DFT results

Calculations on Ni1 Sc3 Zn2 [P3̄m1] with PBEsol+DMFT yield an electronic heat capacity coefficient γ of 10.422 mJ/(mol K²).
With r2SCAN meta-GGA, we obtain for Eu1 Ir1 Sn2 [Cmcm] an energy above hull of 0.0 meV/atom, a cohesive energy of 4.61 eV/atom, a states at Fermi level of 0.54 per eV per atom, an unenhanced Sommerfeld coefficient of 5.08 mJ/(mol K²), a density of 10.43 g/cm³ and a formation energy with spin-orbit coupling of -0.653 eV/atom.